We ran PET-OMat, by classical dynamics on hexagonal scandium rhodium telluride (Sc₆RhTe₂) [P-62m] (temperature: 1200) and found that its mean linear thermal expansion from 300 K to 1200 K in dynamics under a universal potential is 15.7 10⁻⁶/K. When MnRuIrSn [P42/mmc] is calculated with r2SCAN meta-GGA, the largest atomic moment is 3.91 μB, the magnetisation is 0.00 T, the size of the spin polarisation at Fermi level is 0.00 % and the lead of parallel spins over the best other order is -6 meV per magnetic atom. When monoclinic Sr₂GeSe₃ [C2/c] is calculated with r2SCAN+rVV10, the energy above hull is 90 meV/atom, the cohesive energy is 4.27 eV/atom and the density is 4.73 g/cm³. We ran r2SCAN with HSE06 band edges on antisite chromium on the gallium sublattice in monoclinic rubidium gallium chromium oxide (RbGaCr₂O₈) [C2/m] (in equilibrium with the host's decomposition products) (remark: further charges may be stable) and found that its formation energy with Fermi level in mid gap is -0.06 eV. When orthorhombic intermetallic ZrMnAl [Amm2] is calculated with r2SCAN meta-GGA, the elastic constant (C44) is 87.9 GPa, the elastic constant (C55) is 78.5 GPa and the elastic constant (C66) is 77.2 GPa. When cubic intermetallic Ti₂MoNi [Fm-3m] is calculated with DFT-LDA, the volume is 13.6 Å³/atom. When BiZnO2Cl [P21/m] is calculated with r2SCAN+rVV10, the nearest neighbours (Zn–O) is 1.97 Å, the nearest neighbours (Bi–O) is 2.12 Å and the nearest neighbours (Zn–Cl) is 2.30 Å. We ran HSE06 hybrid DFT on Au3AlBi [P-1] and found that its calculated band gap is 0.00 eV.